Simulation summary

NiNbTa (Fddd); r2SCAN; mean atoms-in-molecules (AIM) basin volume for Ta 16.7 Å^3; mean atoms-in-molecules (AIM) basin volume for Nb 15.6 Å^3; mean atoms-in-molecules (AIM) basin volume for Ni 14.3 Å^3
Ga12Pt7La2 (P-6); r2SCAN; mean atoms-in-molecules (AIM) basin volume for La 21.2 Å^3; mean atoms-in-molecules (AIM) basin volume for Pt 22.9 Å^3; mean atoms-in-molecules (AIM) basin volume for Ga 13.6 Å^3
Ni15Fe4Si (P4/mmm); r2SCAN; mean atoms-in-molecules (AIM) basin volume for Fe 10.1 Å^3; mean atoms-in-molecules (AIM) basin volume for Ni 10.9 Å^3; mean atoms-in-molecules (AIM) basin volume for Si 11.0 Å^3
C26H28Cl2CuN4Se4 (P-1); r2SCAN+rVV10; mean atoms-in-molecules (AIM) basin volume for N 13.7 Å^3; mean atoms-in-molecules (AIM) basin volume for H 6.4 Å^3; mean atoms-in-molecules (AIM) basin volume for Cu 11.8 Å^3; mean atoms-in-molecules (AIM) basin volume for C 10.1 Å^3; mean atoms-in-molecules (AIM) basin volume for Se 30.1 Å^3; mean atoms-in-molecules (AIM) basin volume for Cl 34.1 Å^3
La3RhIn3Si2 (P-62m); r2SCAN; mean atoms-in-molecules (AIM) basin volume for La 23.1 Å^3; mean atoms-in-molecules (AIM) basin volume for Rh 23.4 Å^3; mean atoms-in-molecules (AIM) basin volume for In 23.2 Å^3; mean atoms-in-molecules (AIM) basin volume for Si 27.6 Å^3
Zr5Ge2Te (I4/mcm); r2SCAN; mean atoms-in-molecules (AIM) basin volume for Zr 17.6 Å^3; mean atoms-in-molecules (AIM) basin volume for Ge 22.9 Å^3; mean atoms-in-molecules (AIM) basin volume for Te 30.3 Å^3
half-Heusler CdLiAs (F-43m); r2SCAN; mean atoms-in-molecules (AIM) basin volume for Li 3.9 Å^3; mean atoms-in-molecules (AIM) basin volume for Cd 23.6 Å^3; mean atoms-in-molecules (AIM) basin volume for As 34.4 Å^3
Sr2PdTiO6 (I4/m); r2SCAN; mean atoms-in-molecules (AIM) basin volume for Sr 15.4 Å^3; mean atoms-in-molecules (AIM) basin volume for Pd 10.3 Å^3; mean atoms-in-molecules (AIM) basin volume for Ti 6.7 Å^3; mean atoms-in-molecules (AIM) basin volume for O 12.0 Å^3